{"formula": "P4/mmm MnPd(001) on P-4m2 InGaP2(001) [zincblende (100)]", "xc": "r²SCAN+rVV10", "remark": "this method failed a lab check: work of separation", "interface separation energy [J/m2]": 2.20}
{"formula": "Rb3BP2", "sg": "C2/c", "case": "at 300 K", "xc": "r²SCAN+rVV10", "cubic anharmonic force as a percentage of the harmonic force at classical thermal displacements": 23, "four-phonon scattering as a percentage of all scattering of heat-carrying phonons": 15, "Wigner coherence term as a percentage of total κ_L": 19}
{"formula": "ZnYSi", "sg": "#109", "xc": "DFT-r2SCAN", "ρ(300 K) [micro-ohm cm]": 26}
{"formula": "vanadium dioxide", "sg": "#15", "case": "at 300 K", "xc": "r²SCAN+U", "ω at 50% κ_ph accumulation (100 nm grains) [cm⁻¹]": 117, "ω at 90% κ_ph accumulation (100 nm grains) [cm⁻¹]": 286}
{"formula": "SrHgGeSe4", "sg": "Ama2", "xc": "r²SCAN and r²SCAN+rVV10", "remark": "signs depend on the cell's orientation", "ionic contribution to the Pockels coefficient r33 [pm/V]": -1.86, "ionic contribution to the Pockels coefficient r23 [pm/V]": -0.14, "ionic contribution to the Pockels coefficient r13 [pm/V]": -0.51, "ionic contribution to the Pockels coefficient r42 [pm/V]": -0.06, "ionic contribution to the Pockels coefficient r51 [pm/V]": 1.53}
{"formula": "Zr₆Rb₄CCl₁₈", "sg": "#12", "case": "(001) surface plane, outermost layer Rb₂Cl₆, subsurface 3 Zr", "xc": "r²SCAN+rVV10", "calculated E_g,surf [eV]": 1.39}
{"formula": "Al₃AgNi₂", "sg": "#123", "xc": "DFT-r2SCAN", "ρ(300 K) [micro-ohm cm]": 7}
{"formula": "MnRbP₂Se₇", "sg": "#1", "xc": "r²SCAN+rVV10", "3d-projected local density of states at the Fermi level per eV per manganese atom": 0.30, "3p-projected local density of states at the Fermi level per eV per phosphorus atom": 0.012, "4p-projected local density of states at the Fermi level per eV per selenium atom": 0.13}
{"formula": "ScAcTeO₆", "sg": "#149", "xc": "DFT-HSE06", "calculated minimum vertical band gap [eV]": 4.788}
{"formula": "C₁₆H₁₂CoN₂O₆", "sg": "#14", "xc": "r²SCAN+rVV10", "Co NQCC (absolute value) [MHz]": 106, "highest-frequency Co NQR line [MHz]": 21.5}
{"formula": "VTaTi₂C₂", "sg": "#8", "xc": "PET-OMat-S (machine-learned potential)", "compression modulus [GPa]": 173}
{"formula": "WMo₃Se₈", "sg": "#8", "xc": "r²SCANh", "remark": "doubtful: it includes the strain energy of another functional's geometry", "relative energy vs. R3m ordering [meV/atom]": 0.246}
{"formula": "bcc W(110) contact to BaO₂(001)", "xc": "r²SCAN+rVV10 with HSE06 band edges", "remark": "this method failed a lab check: a barrier's change between two metals on one substrate", "φ_Bn [eV]": 3.03, "φ_Bp [eV]": 0.82}
{"formula": "BaLa2Sc2O7", "sg": "P42/mnm", "xc": "DFT-r2SCAN", "effective mass of electrons in the (001) plane [m_0]": 0.66, "electron effective mass along c [m_0]": 6.8}
{"formula": "cubic Y2O3", "sg": "Ia-3", "case": "F on O's site next to F on O's site", "xc": "DFT-HSE06", "metastable (+2/+1) thermodynamic transition level above the valence band edge [eV]": 4.77, "metastable (+2/+1) thermodynamic transition level below the conduction band edge [eV]": 0.89, "metastable (+1/0) thermodynamic transition level above the valence band edge [eV]": 4.62, "metastable donor ionization energy (+1/0) [eV]": 1.04}
{"formula": "defect chalcopyrite cadmium thioaluminate", "sg": "#82", "xc": "DFT (LDA)", "calculated band gap [eV]": 2.9, "experiment": "band gap = 4.2 eV (tetragonal, approximate)"}